Computed values

LiCoAlF6 (P312) by r2SCAN+U => largest atomic moment 2.68 μB, magnetisation 0.00 T, lead of parallel spins over the best other order -1 meV per magnetic atom
Gd$_3$Ge$_2$Ni (Pnma) by r²SCAN (remark: the magnetic order is undecided) => largest atomic moment 7.15 μB, magnetisation 1.88 T, size of the spin polarisation at Fermi level 63 %
GdHfRe$_4$ (P6$_3$mc) by r²SCAN => largest atomic moment 7.07 μB, magnetisation 0.74 T, size of the spin polarisation at Fermi level 2 %, lead of parallel spins over the best other order 2 meV per magnetic atom
AlCo$_8$ (R$\bar{3}$) by r²SCAN => largest atomic moment 1.98 μB, magnetisation 1.70 T, size of the spin polarisation at Fermi level 69 %, lead of parallel spins over the best other order 210 meV per magnetic atom
GdPdTl (P$\bar{6}$2m) by r²SCAN => largest atomic moment 7.14 μB, magnetisation 1.28 T, size of the spin polarisation at Fermi level 13 %, lead of parallel spins over the best other order 3 meV per magnetic atom
LiNbO3-type NiO$_3$Pb by r2SCAN+U => largest atomic moment 1.67 μB, magnetisation 0.00 T, lead of parallel spins over the best other order -45 meV per magnetic atom
Fe$_6$Ge$_6$Zn (P6/mmm) by r²SCAN => largest atomic moment 2.51 μB, magnetisation 0.00 T, size of the spin polarisation at Fermi level 0.0 %, lead of parallel spins over the best other order -41 meV per magnetic atom
K2NiS2 (I4/mmm) by r2SCAN+rVV10 => largest atomic moment 1.24 μB, magnetisation 0.00 T, lead of parallel spins over the best other order -19 meV per magnetic atom
Ce3MnBi5 (P63/mcm) by r²SCAN => largest atomic moment 4.17 μB, magnetisation 0.30 T, size of the spin polarisation at Fermi level 52 %, lead of parallel spins over the best other order 10 meV per magnetic atom
La$_2$NiO$_4$ (I4/mmm) by r2SCAN+U => largest atomic moment 1.60 μB, magnetisation 0.00 T, lead of parallel spins over the best other order -139 meV per magnetic atom; vs observed: La2NiO4 (phase not stated): ordered moment = 1.68 μB (for Ni, neutron diffraction)
ScNbSe4 (P2/m) by r²SCAN (remark: the magnetic order is undecided) => largest atomic moment 0.05 μB, magnetisation 0.00 T, size of the spin polarisation at Fermi level 11 %, lead of parallel spins over the best other order 0.0 meV per magnetic atom
InPbTi$_6$ (Fm$\bar{3}$m) by r²SCAN => largest atomic moment 1.25 μB, magnetisation 0.71 T, size of the spin polarisation at Fermi level 33 %, lead of parallel spins over the best other order 33 meV per magnetic atom